Calculations on a Bi2Se3/SnSe2 heterobilayer with r2SCAN+rVV10 yield an E_bind of 13.23 meV/Å² and an interlayer spacing of 3.457 angstrom.
With r2SCAN+rVV10, we obtain for a MoSSe/ZrS2 heterobilayer an E_bind of 15.69 meV/Å², an interlayer spacing of 3.416 angstrom and an interface dipole Δ of -0.081 eV.
With r2SCAN+rVV10, we obtain for a PtTe2/MoSTe heterobilayer an E_bind of 15.59 meV/Å², an interlayer spacing of 3.937 angstrom and an interface dipole Δ of 0.134 eV.
With r2SCAN+rVV10, we obtain for a phosphorene/MoSeS heterobilayer an E_bind of 18.79 meV/Å², an interlayer spacing of 3.387 angstrom and an interface dipole Δ of -0.034 eV.
Calculations on a WSeS/Mo0.75W0.25S2 heterobilayer with r2SCAN+rVV10 yield an E_bind of 17.70 meV/Å², an interlayer spacing of 3.412 angstrom and an interface dipole Δ of -0.021 eV.
With r2SCAN+rVV10, we obtain for PtSTe on InSe an E_bind of 13.03 meV/Å², an interlayer spacing of 3.697 angstrom and an interface dipole Δ of -0.059 eV.
Calculations on a WS2/HgI2 heterobilayer with r2SCAN+rVV10 yield an E_bind of 11.44 meV/Å², an interlayer spacing of 3.54 angstrom and an interface dipole Δ of 0.001 eV.
Calculations on a PtSTe/PdS2 heterobilayer with r2SCAN+rVV10 yield an E_bind of 15.91 meV/Å², an interlayer spacing of 3.455 angstrom and an interface dipole Δ of -0.051 eV.
With r2SCAN+rVV10, we obtain for a GaTe/HfSSe heterobilayer an E_bind of 13.04 meV/Å², an interlayer spacing of 3.637 angstrom and an interface dipole Δ of -0.121 eV.
With r2SCAN+rVV10, we obtain for ZrNCl on MoSe2 an E_bind of 14.16 meV/Å², an interlayer spacing of 3.526 angstrom and an interface dipole Δ of -0.068 eV.
Calculations on a Mo0.75W0.25Se2/MoSeTe heterobilayer with r2SCAN+rVV10 yield an E_bind of 17.51 meV/Å², an interlayer spacing of 3.74 angstrom and an interface dipole Δ of 0.093 eV.
Calculations on WTeSe on MoSe2 with r2SCAN+rVV10 yield an E_bind of 17.43 meV/Å², an interlayer spacing of 3.526 angstrom and an interface dipole Δ of -0.021 eV.
Calculations on WSeS on ZrSe3 with r2SCAN+rVV10 yield an E_bind of 16.94 meV/Å², an interlayer spacing of 3.484 angstrom and an interface dipole Δ of 0.055 eV.
With r2SCAN+rVV10, we obtain for a PtTeS/Mo0.75W0.25S2 heterobilayer an E_bind of 16.6 meV/Å², an interlayer spacing of 3.31 angstrom and an interface dipole Δ of 0.119 eV.
With r2SCAN+rVV10, we obtain for a ZrSe2/SiH heterobilayer an E_bind of 8.71 meV/Å², an interlayer spacing of 2.71 angstrom and an interface dipole Δ of 0.0416 eV.
Calculations on an InSe/WSeS heterobilayer with r2SCAN+rVV10 yield an E_bind of 14.41 meV/Å², an interlayer spacing of 3.42 angstrom and an interface dipole Δ of 0.001 eV.
Calculations on a Bi2Te2S/MoSe2 heterobilayer with r2SCAN+rVV10 yield an E_bind of 15.40 meV/Å² and an interlayer spacing of 3.621 angstrom.
Calculations on PbFI on In2Se3-oct with r2SCAN+rVV10 yield an E_bind of 10.87 meV/Å² and an interlayer spacing of 3.625 angstrom.
With r2SCAN+rVV10, we obtain for In2Se3-oct on MoO3 (remark: unreliable, as it has next to no gap) an E_bind of 8.41 meV/Å² and an interlayer spacing of 3.00 angstrom.
With r2SCAN+rVV10, we obtain for a CdBr2/ZrSeS heterobilayer an E_bind of 11.1 meV/Å², an interlayer spacing of 3.40 angstrom and an interface dipole Δ of -0.0571 eV.